Computed values

DFT (r2SCAN) predicts that Ra3OsO7 (No. 127) has a valence-band hole effective mass within the ab plane of 1.1 mₑ and an effective mass of holes in the c direction of 2.9 mₑ. r2SCAN+rVV10 gives C11H19ClN2Pd (P-1) a hole effective mass at 8° from the a axis of 20 mₑ. r2SCAN+rVV10 gives Na2NdBiTe4 (No. 10) a hole effective mass at 14° from the a axis of 0.46 mₑ, a m_h* along b of 0.52 mₑ and a hole effective mass at 14° from the c* axis of 1.1 mₑ. r2SCAN+U predicts that MnAlPaO5 (C2/c) has a hole effective mass at 6° from the a axis of 1.7 mₑ, a m_h* along b of 2.1 mₑ and a hole effective mass at 6° from the c* axis of 4.2 mₑ.